Computed values

| Crystal | Space group | System | Method | Remark | Mean electron mass [m_e] |
|---|---|---|---|---|---|
| Cl4CsFeLi | #2 | - | r²SCAN+U+rVV10 | - | 23.00 |
| RuSi2 | #64 | - | r²SCAN | - | 1.30 |
| Ga3O6Sc | #187 | - | r²SCAN | - | 0.27 |
| NiO4Te | #10 | - | r²SCAN+U+rVV10 | - | 0.49 |
| C4H9PO4Se | #7 | - | r²SCAN+D3(BJ) | doubtful | 3.16 |
| Na4O5Sb | #79 | - | r²SCAN | - | 2.80 |
| LiLa2FeO6 | R-3 | -0.75% uniaxial strain along [0001] | LDA+U | not the ground state | 1.38 |
| F3Ge | #148 | - | r²SCAN | - | 0.89 |
| F6Fr2Th | #189 | - | r²SCAN | - | 0.70 |
| LuPaO4 | P4/mmm | - | r²SCAN | - | 1.60 |
| ClSeY | #59 | - | r²SCAN+rVV10 | - | 1.20 |
| AlHRbSb | #156 | - | PBEsol | - | 0.14 |
| Pb3Zn5S6Te2 | P3m1 | on the lattice of Cd3Zn5S6Te2 | r²SCAN+rVV10+SOC | - | 0.66 |
| MgO6TaV | #8 | - | HSE06 | doubtful | 2.41 |
| La2NaPaS6 | #146 | - | r²SCAN+rVV10 | - | 26.00 |
| TlSrIO6 | P-31c | - | r²SCAN | - | 0.45 |
| F9Ni2Rb3Zn | #164 | - | r²SCAN+U | - | 4.50 |
| Cl6HoMgRb | #163 | - | r²SCAN+rVV10 | - | 3.30 |
| GeO6SiSn | #1 | ε_biax = +1.6% in the (010) plane | PBEsol | - | 0.47 |
| MgS6SeZn6 | #160 | ε_biax = -1% in the (0001) plane | r²SCAN | - | 0.20 |
| Al2AsInP2 | #156 | - | HSE06 | - | 0.33 |
| MnTaWO6 | P42nm | - | r²SCAN+U | - | 2.80 |
| Al2In2PSb3 | #160 | - | HSE06 | - | 0.08 |
| Ag4S5Ti | #79 | - | r²SCAN | - | 0.58 |